Calculated properties

Formula	Symmetry	System	Functional	Remark	Result
α-aluminum(III) oxide	-	Cu-C pair (Cu<sub>i</sub>–C<sub>O</sub>)	HSE06	C_O–Cu_i(+8) may not be converged; C_O(+6) may not be converged; a level of C_O–Cu_i may be missing	association energy (E<sub>F</sub> at the VBM, energy released on pairing) -3.84 eV
BiSb	R3m	-	HISS	without LO-TO splitting	highest Γ-point phonon frequency 148 cm⁻¹
CuNiF2	R-3m	-	r2SCAN+U+rVV10	-	Bader partial charge averaged over Cu sites 0.05 e; Bader partial charge averaged over Ni sites 1.44 e; Bader partial charge averaged over F sites -0.74 e
DyNi2Si	Pnma	-	r2SCAN	4f levels left out	theoretical band gap E<sub>g</sub> 0.00 eV
KTi(SO4)2·H2O	#11	-	r2SCAN+U	-	E<sub>f</sub> -1.92 eV/atom
amorphous Fe60Ti19B14Si7	-	-	r2SCAN	a learned potential made the glass	c<sub>v</sub> (harmonic, 100 K) 0.248 kJ/(kg K); c<sub>v</sub> (harmonic, 150 K) 0.350 kJ/(kg K); c<sub>v</sub> (harmonic, 200 K) 0.411 kJ/(kg K); c<sub>v</sub> (harmonic, 250 K) 0.448 kJ/(kg K); c<sub>v</sub> (harmonic, 300 K) 0.472 kJ/(kg K); c<sub>v</sub> (harmonic, 400 K) 0.499 kJ/(kg K)
MgZnS<sub>2</sub>	P-4m2, #115	Zn monovacancy, in the growth regime where the defect forms most readily	r2SCAN with HSE06 band edges	further charges may be stable	formation energy (E<sub>F</sub> = E<sub>g</sub>/2) 1.85 eV
TaSn2S6	C2/m	sheet, 1 layer	r2SCAN	doubtful: it includes the strain energy of another functional's geometry	E<sub>f</sub> -0.69 eV/atom
Bi<sub>2</sub>InSe<sub>4</sub>	R-3m, #166	-	r2SCAN+rVV10	-	intensity reflection coefficient at 450 nm 50 %; intensity reflection coefficient at 550 nm 42 %; intensity reflection coefficient at 633 nm 42 %; intensity reflection coefficient at 650 nm 43 %
Hf<sub>5</sub>Zn<sub>4</sub>In	P4/mmm, #123	-	r2SCAN	-	Fermi-level DOS including spin-orbit effects 0.40 per eV per atom
LiYb2Cl5	C2/c	-	r2SCAN	-	r.m.s. amplitude of vibration of lithium parallel to the a axis at 298 K 0.177 Å; u<sub>rms</sub>(Li) along b at 298 K 0.160 Å; 298 K rms displacement ⟨u_c²⟩^(1/2) of lithium atoms 0.177 Å; r.m.s. amplitude of vibration of ytterbium parallel to the a axis at 298 K 0.135 Å; u<sub>rms</sub>(Yb) along b at 298 K 0.124 Å; 298 K rms displacement ⟨u_c²⟩^(1/2) of ytterbium atoms 0.106 Å
W<sub>4</sub>Te<sub>7</sub>S	Pm, #6	+0.75% (001) biaxial strain	r2SCAN+D3(BJ)	-	theoretical band gap E<sub>g</sub> 0.00 eV
Sc<sub>2</sub>SbBi	P6<sub>3</sub>/mmc, #194	+1% (0001) biaxial strain	LDA	-	V/N 25.0 Å^3/atom
Au<sub>2</sub>InGaSe<sub>4</sub>	I-4, #82	-	HISS+SOC	-	theoretical direct gap E<sub>g</sub>,dir 0.431 eV; hole conductivity effective mass (directional harmonic mean) 0.123 mₑ
KAg<sub>2</sub>PS<sub>4</sub>	I-42m, #121	-	r2SCAN	-	centre of gravity of the occupied S 3p states with respect to the top of the valence band -3.43 eV
Ag<sub>2</sub>HgSnS<sub>3</sub>Se	P1, #1	-	SevenNet-0 (machine-learned potential)	-	relative energy vs. Cm ordering 0.080 meV atom⁻¹
4H-SiC	P63mc	self-trapped electron	r2SCAN	no self-trapped carrier was found	polaron binding energy 0.00 eV
TiNi<sub>5</sub>	Cmmm, #65	-0.75% (001) biaxial strain	r2SCAN	-	DOS within ~0.2 eV of E<sub>F</sub> 1.004 states/eV per atom; E<sub>strained</sub> − E<sub>unstrained</sub> 0.971 meV atom⁻¹; avg. in-plane stress (+ = tension) -1.959 GPa
ScAlB<sub>4</sub>	Pbam, #55	-	r2SCAN	-	interband imaginary permittivity ε″ at 3 eV 12; interband imaginary permittivity ε″ at 5 eV 9.5
TlFeBr<sub>4</sub>	Pnna, #52	-	r2SCAN+U+rVV10	-	density of states effective mass for electrons 9.5 mₑ; effective density of states at the conduction band edge at 300 K 7.4e+20 cm⁻³; energy distance to the next-lowest conduction band with the same spin orientation 0.00 eV; effective mass of a hole (m*<sub>h</sub>) 4.1 mₑ; hole DOS effective mass 4.8 mₑ; hole effective density of states (Nv) at 300 K 2.6e+20 cm⁻³
Pt<sub>2</sub>RhO<sub>6</sub>	C2/m, #12	-	r2SCAN+rVV10	-	hole DOS effective mass 2.4 mₑ; hole effective density of states (Nv) at 300 K 9.3e+19 cm⁻³; separation of the two highest valence bands in the VBM spin channel 0.05 eV
Ca<sub>6</sub>N<sub>3</sub>ClF<sub>2</sub>	P-3m1, #164	-	r2SCAN	-	ion-clamped dielectric constant (r²SCAN) 4.12
Y<sub>2</sub>CoRu<sub>3</sub>	R-3m, #166	-	r2SCAN+SOC	-	orbital moment of Co for c-axis magnetisation 0.089 μB; orbital moment of Ru for c-axis magnetisation 0.002 μB; orbital moment μ<sub>L</sub> of Y for spins parallel to the a axis -0.001 μB; orbital moment μ<sub>L</sub> of Co for spins parallel to the a axis 0.074 μB
Cs<sub>2</sub>OsO<sub>2</sub>F<sub>4</sub>	C2/m, #12	-	r2SCAN+D3(BJ)-ATM	-	lowest zone-center optical phonon frequency (negative if imaginary) 59.45 cm⁻¹; mean electronic dielectric constant ε<sub>∞</sub> 2.645; polarization-averaged long-wavelength refractive index 1.626